Compound & Symmetry & Theory & Result \\
\hline
Rb2Ca2NpO6 & C2/m & r2SCAN+U & Rb 4p orbital occupancy per atom 6.0; band center ε_4p − E$_{VBM}$ of occupied Rb states -9.87 eV; Np 6d orbital occupancy per atom 1.7; band center ε_6d − E$_{VBM}$ of occupied Np states -2.71 eV; Np 5f orbital occupancy per atom 3.5; band center ε_5f − E$_{VBM}$ of occupied Np states -1.07 eV \\
LaCuGa & Pnma, #62 & DFT (r2SCAN) & La 5d orbital occupancy per atom 2.3; mean energy of the filled lanthanum 5d states measured from the Fermi level -2.17 eV; La 4f orbital occupancy per atom 0.2; mean energy of the filled lanthanum 4f states measured from the Fermi level -1.46 eV; Cu 3d orbital occupancy per atom 9.6; mean energy of the filled copper 3d states measured from the Fermi level -3.13 eV \\
Ca$_{2}$Mg$_{3}$Ir$_{2}$Ga & Cm, #8 & DFT (r2SCAN) & Ir 5d orbital occupancy per atom 8.7; mean energy of the filled iridium 5d states measured from the Fermi level -2.27 eV; Ga 4s orbital occupancy per atom 1.5; mean energy of the filled gallium 4s states measured from the Fermi level -6.59 eV; Ga 4p orbital occupancy per atom 2.7; mean energy of the filled gallium 4p states measured from the Fermi level -2.99 eV \\
La$_{3}$Mg$_{4}$Ge$_{4}$ & Immm, #71 & DFT (r2SCAN) & Ge 4p orbital occupancy per atom 3.6; mean energy of the filled germanium 4p states measured from the Fermi level -2.46 eV \\